First-principles data

## CaPtZn in Pnma
DFT-r2SCAN results
E above hull: 0.0 meV per atom
crystal binding energy relative to isolated atoms: 3.94 eV per atom
total density of states (TDOS) at E_F: 0.33 per eV per atom
bare Sommerfeld coefficient: 2.31 mJ/(mol K²)
D_calc: 8.47 g cm⁻³
formation energy with SOC: -0.830 eV per atom

## MgMoSn4 in I4/mcm
DFT-r2SCAN results
E above hull: 77 meV per atom
crystal binding energy relative to isolated atoms: 3.39 eV per atom
total density of states (TDOS) at E_F: 0.74 per eV per atom
bare Sommerfeld coefficient: 10.44 mJ/(mol K²)
D_calc: 7.20 g cm⁻³
formation energy with SOC: 0.012 eV per atom

## CaPd3PtB in P6/mmm
DFT-r2SCAN results
E above hull: 72 meV per atom
crystal binding energy relative to isolated atoms: 4.94 eV per atom
total density of states (TDOS) at E_F: 0.30 per eV per atom
bare Sommerfeld coefficient: 4.26 mJ/(mol K²)
D_calc: 9.76 g cm⁻³
formation energy with SOC: -0.555 eV per atom

## FeNi₂Zn in Cmmm
DFT-r2SCAN results
E above hull: 53 meV per atom
crystal binding energy relative to isolated atoms: 3.99 eV per atom
total density of states (TDOS) at E_F: 0.46 per eV per atom
bare Sommerfeld coefficient: 4.36 mJ/(mol K²)
D_calc: 8.59 g cm⁻³

## Sc4SiBr6 in Pbam
r²SCAN+rVV10 results
E above hull: 0.0 meV per atom
crystal binding energy relative to isolated atoms: 4.44 eV per atom
total density of states (TDOS) at E_F: 0.38 per eV per atom
bare Sommerfeld coefficient: 9.7 mJ/(mol K²)
D_calc: 3.65 g cm⁻³

## CsNiNpSe₃ in P2₁/m
r²SCAN+rVV10 results
E above hull: 17 meV per atom
crystal binding energy relative to isolated atoms: 4.42 eV per atom
total density of states (TDOS) at E_F: 0.29 per eV per atom
bare Sommerfeld coefficient: 4.02 mJ/(mol K²)
D_calc: 6.03 g cm⁻³
formation energy with SOC: -1.286 eV per atom

## Mn₂RuIr₆ in P-1
DFT-r2SCAN results
E above hull: 84 meV per atom
crystal binding energy relative to isolated atoms: 6.31 eV per atom
total density of states (TDOS) at E_F: 0.93 per eV per atom
bare Sommerfeld coefficient: 19.62 mJ/(mol K²)
D_calc: 18.1 g cm⁻³
formation energy with SOC: -0.156 eV per atom

## Cs₂SbCl₆ in I4₁/amd
r²SCAN+rVV10 results
E above hull: 0.0 meV per atom
crystal binding energy relative to isolated atoms: 3.06 eV per atom
total density of states (TDOS) at E_F: 0.27 per eV per atom
bare Sommerfeld coefficient: 5.76 mJ/(mol K²)
D_calc: 3.63 g cm⁻³
formation energy with SOC: -1.696 eV per atom